Simulation summary

Compound & Symmetry & Case & Method & Remark & Result \\
\hline
CrCmOS$_2$ & C2/m, monoclinic & - & r²SCAN & - & magnitude of the Cm spin magnetic moment with spin-orbit coupling 6.15 μ_B \\
dibarium titanate & I4/mmm, tetragonal & - & r²SCAN & has imaginary modes & lowest phonon frequency ω$_{min}$ (imaginary shown as negative) -126 cm⁻¹; maximum phonon frequency 724 cm⁻¹; highest zone-center longitudinal optical phonon frequency 624 cm⁻¹ \\
MgAl$_2$Ge$_2$O$_8$ & P$\bar{1}$, triclinic & - & HSE06 & - & calculated minimum direct band gap 5.64 eV; calculated band gap in the presence of spin-orbit coupling 5.64 eV \\
Fm-3m NdN(100) on Pm-3m ScF3(100) & - & - & r2SCAN+rVV10 & - & work of separation W$_{sep}$ 0.41 J/m2; shortest interatomic distance across the interface 2.63 Å; dipole potential step across the interface -0.88 eV \\
PbLaPaO$_2$ & I4mm, tetragonal & - & r²SCAN & - & electric field gradient (EFG) V$_{zz}$ at oxygen nuclei -0.66 ×10²¹ V/m²; η of the EFG at O 0.65; magnitude of e²qQ/h at the O site 0.411 MHz; frequency of the uppermost O NQR line 0.115 MHz \\
RbPb(CO$_3$)$_2$ & C2/c, monoclinic & - & r²SCAN & - & DOS at E$_F$ with SOC 0.23 per eV per atom \\
InSnTe & R$\bar{3}$m, rhombohedral & - & r2SCAN+rVV10 & may be too low, without LO-TO splitting & maximum phonon frequency 203 cm⁻¹ \\
TiPtAg & I4mm & - & SCAN+rVV10 & - & volume 15.7 A^3/atom \\
Ni4Pd & Immm & - & r²SCAN & - & unscreened intraband plasma energy 6.71 eV; minimum principal-axis bare plasma energy ħω_p,min 6.53 eV; localized surface plasmon resonance quality factor −ε$_1$/ε$_2$ at 633 nm 0.77; solar absorptance of an opaque sample 25 %; daylight transmittance of a 10 nm film 20 %; width of the hyperbolic frequency range 0.00 eV \\
TiNbMoZn & P4mm, tetragonal & - & r²SCAN & - & absorptive part of the interband relative permittivity at 3 eV 23; absorptive part of the interband relative permittivity at 5 eV 11 \\
largely disordered CrHf–a-ZrO$_2$ interface & - & - & r2SCAN with HSE06 band edges & a learned potential made the glass; doubtful & hole barrier height 4.257 eV \\
Mn2AsO6 & P321 & - & r2SCAN+U & - & mean atoms-in-molecules (AIM) charge on Mn 1.98 e; mean atoms-in-molecules (AIM) charge on As 2.90 e; mean atoms-in-molecules (AIM) charge on O -1.14 e \\
SrSeO3 & P21/c & - & r2SCAN+rVV10 with HSE06 band edges & - & p-type pinning energy E$_{pin}$(p) − E$_{VBM}$ 0.89 eV; n-type Fermi-level limit below the conduction band edge 2.09 eV \\
CsLi$_2$HoI$_6$ & R$\bar{3}$, rhombohedral & - & r2SCAN+rVV10 & - & ab-plane effective electron mass 1.4 m_e; effective electron mass in the c direction 13 m_e \\
Ni$_3$Ir & I4/mmm, tetragonal & 193Ir Mössbauer spectrum & r²SCAN & - & Ir Mössbauer shift δ (w.r.t. Ir metal) 0.70 mm/s \\
La$_3$YO$_6$ & Ia$\bar{3}$, cubic & N-for-O substitution & HSE06 & further charges may be stable & no-phonon line energy for electron trapping by the defect in charge state 0 2.32 eV; lattice reorganization energy λ (e⁻ capture, initial q = 0) 0.97 eV; mean phonon energy ħω for electron capture at q = 0 47 meV; Huang–Rhys factor S (lower bound, electron capture, q = 0) 20.9; classical energy barrier to non-radiative electron capture by the defect in charge state 0 0.47 eV; emission peak energy for radiative electron capture in charge state 0 1.35 eV \\
RuPSe & P2$_1$/c, monoclinic & n-type carriers & HSE06 with spin–orbit coupling & - & Seebeck coefficient α for a doping density of 1e+18/cm³ at room temperature -562 μV/K; Seebeck coefficient α for a doping density of 1e+19/cm³ at room temperature -365 μV/K; Seebeck coefficient α for a doping density of 1e+20/cm³ at room temperature -178 μV/K; Seebeck coefficient α for a doping density of 1e+21/cm³ at room temperature -53 μV/K \\
Zr$_5$Si$_3$ on top of InGaP$_2$(110) & - & - & r²SCAN & - & interfacial energy per unit area (γ$_{int}$) -0.01 J/m2 \\
Cs2TlLuF6 & Fm-3m & - & r²SCAN & - & formation energy relative to the convex hull 8 meV/atom; cohesive energy per atom 4.64 eV/atom; density 5.75 g/cm3; energy of formation including the spin-orbit interaction -3.312 eV/atom \\
CsAgRuCl6 & C2 & - & r2SCAN+rVV10 shifted to the HSE06 gap & - & threshold energy for direct absorption of 10 per micrometer 1.91 eV; ideal solar cell efficiency η (thickness L = 0.5 μm, direct absorption) 25.9 % \\
Ni & Fm-3m & Ni migration by the interstitial mechanism, path: the easiest & r2SCAN on a learned potential's paths & - & E$_m$ 0.12 eV \\
TiV$_2$Si$_2$ & P4/mbm, tetragonal & - & r²SCAN & - & elastic shear modulus 127 GPa; Young's modulus 310 GPa; Poisson's ratio ν 0.22; density 5.05 g/cm3; bulk modulus under hydrostatic loading 184 GPa; Ranganathan–Ostoja-Starzewski anisotropy index 0.05 \\
HfSn on top of BAs(001) & - & - & r2SCAN with HSE06 band edges & this method failed its lab check & electron barrier height 1.12 eV; hole barrier height 0.64 eV \\
a-Si$_{0.48}$Al$_{0.32}$Y$_{0.2}$O$_{1.74}$ & - & - & r2SCAN with HSE06's shift & a learned potential made the glass & calculated Tauc gap 6.402 eV; refractive index (633 nm) 1.636 \\